Crystal & Symmetry & Method & Result \\
\hline
NiSiTe & Pca2_1, no. 29 & r2SCAN & root-mean-square displacement of Ni along one axis at 0 K 0.039 angstrom; root-mean-square displacement of Si along one axis at 0 K 0.051 angstrom; root-mean-square displacement of Te along one axis at 0 K 0.033 angstrom \\
Mg2MnSnO6 & R3, no. 146 & r²SCAN+U & root-mean-square displacement of Mg along one axis at 0 K 0.048 angstrom; root-mean-square displacement of Mn along one axis at 0 K 0.033 angstrom; root-mean-square displacement of Sn along one axis at 0 K 0.029 angstrom; root-mean-square displacement of O along one axis at 0 K 0.051 angstrom \\
BaSr2Y6O12 & P-6, no. 174 & r2SCAN & root-mean-square displacement of Ba along one axis at 0 K 0.042 angstrom; root-mean-square displacement of Sr along one axis at 0 K 0.039 angstrom; root-mean-square displacement of Y along one axis at 0 K 0.035 angstrom; root-mean-square displacement of O along one axis at 0 K 0.059 angstrom \\
MgNi3B2 & P6422 & r2SCAN & root-mean-square displacement of Mg along one axis at 0 K 0.055 angstrom; root-mean-square displacement of Ni along one axis at 0 K 0.038 angstrom; root-mean-square displacement of B along one axis at 0 K 0.058 angstrom \\
Ba2CoF6 & Cmce, no. 64 & r²SCAN+U & root-mean-square displacement of Ba along one axis at 0 K 0.037 angstrom; root-mean-square displacement of Co along one axis at 0 K 0.043 angstrom; root-mean-square displacement of F along one axis at 0 K 0.067 angstrom \\
dolomite CaMg(CO3)2 & - & r2SCAN & root-mean-square displacement of Ca along one axis at 0 K 0.050 angstrom; root-mean-square displacement of Mg along one axis at 0 K 0.051 angstrom; root-mean-square displacement of C along one axis at 0 K 0.051 angstrom; root-mean-square displacement of O along one axis at 0 K 0.060 angstrom \\
MnTeO3 & Pnma, no. 62 & r²SCAN+U & root-mean-square displacement of Mn along one axis at 0 K 0.047 angstrom; root-mean-square displacement of Te along one axis at 0 K 0.034 angstrom; root-mean-square displacement of O along one axis at 0 K 0.060 angstrom \\
r-BS & R-3m & r²SCAN+rVV10 & root-mean-square displacement of B along one axis at 0 K 0.054 angstrom; root-mean-square displacement of S along one axis at 0 K 0.044 angstrom \\
2H-WSe2 & P6_3/mmc, no. 194 & r²SCAN+rVV10 & root-mean-square displacement of W along one axis at 0 K 0.027 angstrom; root-mean-square displacement of Se along one axis at 0 K 0.036 angstrom \\
MgZn2(AsO4)2 & P2_1/c, no. 14 & r2SCAN & root-mean-square displacement of Mg along one axis at 0 K 0.053 angstrom; root-mean-square displacement of Zn along one axis at 0 K 0.044 angstrom; root-mean-square displacement of As along one axis at 0 K 0.036 angstrom; root-mean-square displacement of O along one axis at 0 K 0.060 angstrom \\
CaCo2Ga3 & Cmcm & r2SCAN & root-mean-square displacement of Ca along one axis at 0 K 0.056 angstrom; root-mean-square displacement of Co along one axis at 0 K 0.041 angstrom; root-mean-square displacement of Ga along one axis at 0 K 0.043 angstrom \\
BaAl(BO3)F2 & P-62c & r2SCAN & root-mean-square displacement of Ba along one axis at 0 K 0.038 angstrom; root-mean-square displacement of Al along one axis at 0 K 0.045 angstrom; root-mean-square displacement of B along one axis at 0 K 0.053 angstrom; root-mean-square displacement of O along one axis at 0 K 0.057 angstrom; root-mean-square displacement of F along one axis at 0 K 0.065 angstrom \\
AgCu2TaS4 & P-42m, no. 111 & r2SCAN & root-mean-square displacement of Ag along one axis at 0 K 0.052 angstrom; root-mean-square displacement of Cu along one axis at 0 K 0.052 angstrom; root-mean-square displacement of Ta along one axis at 0 K 0.031 angstrom; root-mean-square displacement of S along one axis at 0 K 0.051 angstrom \\
marcasite LiO2 & - & r2SCAN & root-mean-square displacement of Li along one axis at 0 K 0.087 angstrom; root-mean-square displacement of O along one axis at 0 K 0.065 angstrom \\
ThHTeI & R3m, no. 160 & r²SCAN+rVV10 & root-mean-square displacement of Th along one axis at 0 K 0.030 angstrom; root-mean-square displacement of H along one axis at 0 K 0.140 angstrom; root-mean-square displacement of Te along one axis at 0 K 0.038 angstrom; root-mean-square displacement of I along one axis at 0 K 0.041 angstrom \\
Hg3CdS4 & I-42m & r²SCAN+rVV10 & root-mean-square displacement of Hg along one axis at 0 K 0.050 angstrom; root-mean-square displacement of Cd along one axis at 0 K 0.049 angstrom; root-mean-square displacement of S along one axis at 0 K 0.055 angstrom \\